Calculated properties

tetragonal Cd$_{3}$BeS$_{4}$ in I$\bar{4}$2m; a model fitted to full electron-phonon transport (PBEsol, on bands fitted to HSE06's); maximum n-type power factor (direction-averaged, from a model fitted to full matrix elements) 4.0 μW/(cm K²)
cubic BeTe in F$\bar{4}$3m; a model fitted to full electron-phonon transport (PBEsol, on bands fitted to HSE06's); maximum n-type power factor (direction-averaged, from a model fitted to full matrix elements) 52 μW/(cm K²)